Computed values

DFT (r2SCAN) predicts that In₄Au₂Ca₃ in C2/m (remark: metallic, and in good metals electrons carry most of the heat) has a bulk/shear modulus ratio of 1.96, a longitudinal elastic wave velocity (vl) of 3.49 km s⁻¹, a transverse wave speed cT of 1.92 km s⁻¹, a vm of 2.14 km s⁻¹, a Debye temperature (ΘD) of 218 K and a minimum lattice thermal conductivity of 0.47 W/m-K.

PET-OMAD-S (machine-learned potential) predicts that AlAgMg₂Te₄ in I-42m has a G_Hill of 14.49 GPa, a Young's modulus (Voigt–Reuss–Hill average) of 38.77 GPa, a C11 of 52.93 GPa, a C12 of 33.72 GPa, a C13 of 33.41 GPa and a C33 of 51.62 GPa.

DFT (r2SCAN) gives the neutral Sr vacancy (V_Sr) in CrFeSr₂AsO₃ in P4/nmm (Sr-rich growth conditions, 2c site at fractional coordinates (0.25, 0.25, 0.2)) a ΔEf of 4.59 eV.

HSE06 + SOC gives holes in InBiSe₃ in R3m a Seebeck coefficient S at T = 600 K and doping concentration 1e+18 cm⁻³ of 490 μV/K, a Seebeck coefficient S at T = 600 K and doping concentration 1e+19 cm⁻³ of 299 μV/K, a Seebeck coefficient S at T = 600 K and doping concentration 1e+20 cm⁻³ of 145 μV/K and a Seebeck coefficient S at T = 600 K and doping concentration 1e+21 cm⁻³ of 81 μV/K.

DFT (r2SCAN) predicts that Zr4Cu2C in Fd-3m has a position of the reflectivity dip of 530 nm and a minimum reflectance of the dip of 41 %.

DFT (r2SCAN) gives FePdSrP₂ in F222 a total magnetic moment per atom of 0.00 Bohr magnetons per atom.

hybrid DFT (HSE06) predicts that the O self-interstitial (Oᵢ) in Ga₂SrO₄ in P2₁ (remark: further charges may be stable) has a trap level Et − Ev (2+/+) of 0.77 eV, a trap depth Ec − Et (2+/+) of 4.04 eV, a trap level Et − Ev (+/0) of 1.48 eV, a donor ionization energy (+/0) of 3.33 eV, a trap level Et − Ev (0/2-) of 3.00 eV and a trap depth Ec − Et (0/2-) of 1.81 eV.

DFT (r2SCAN) predicts that N₄H₁₆NbW₄O₁₅ in P-4 has a D_calc of 6.18 g/cm^3, a decomposition energy ΔEd (compound minus competing phases) of 42 meV per atom, a cohesive energy Ec of 4.79 eV/atom and a DOS at the Fermi level of 0.12 per eV per atom.